First-principles data

Formula & Symmetry & Case & Theory & Energy of cleavage [J/m^2] \\
\hline
monoclinic Sb₂S₃ & C2/m & ultrathin sheet, 3 layers thick & PBE+D3(BJ) & 0.30 \\
2H-SnS2 & P-3m1 & sheet, 3 layers & PET-OMat-S+D3(BJ) (machine-learned potential) & 0.33 \\
HfZrTiSe6 & R3 & sheet, 1 layer & rev-vdW-DF2 & 0.35 \\
hexagonal BN & P6̄m2 & ultrathin sheet, 4 layers thick & rev-vdW-DF2 & 0.39 \\
1T-TiSSe & - & ultrathin sheet, 4 layers thick & LDA & 0.30 \\
InGaSSe & P3m1 & sheet, 2 layers & PBE+D3(BJ) & 0.29 \\
monoclinic Mo₂ReS₃Se₃ & Cm & ultrathin sheet, 2 layers thick & r²SCAN+D3(BJ) & 0.45 \\
rhombohedral In₂SeS & R3m & ultrathin sheet, 3 layers thick & PBE+D3(BJ) & 0.31 \\
rhombohedral Sb₂Se₂Te & R3m & ultrathin sheet, 3 layers thick & PBE+D3(BJ) & 0.49 \\
trigonal MgCd₂Cl₆ & P3̄1m & ultrathin sheet, 3 layers thick & r²SCAN+D3(BJ) & 0.20 \\
SnPt2S2Se4 & C2 & sheet, 1 layer & PET-MAD-S 1.6+D3(BJ) (machine-learned potential) & 0.37 \\
2H-WTe2 & P63/mmc & sheet, 3 layers & optB88-vdW & 0.38 \\
trigonal PtSeTe & P3m1 & ultrathin sheet, 2 layers thick & r²SCAN+D3(BJ)-ATM & 0.47 \\
monoclinic InGa₅Se₄S₂ & Cm & ultrathin sheet, 2 layers thick & PET-OMat-S+D3(BJ) (machine-learned potential) & 0.31 \\
monoclinic HfSnSe₄ & P2/m & ultrathin sheet, 1L & r²SCAN+D3(BJ) & 0.30 \\
rhombohedral BiSbSe₃ & R3m & ultrathin sheet, 3 layers thick & PBE+D3(BJ) & 0.42 \\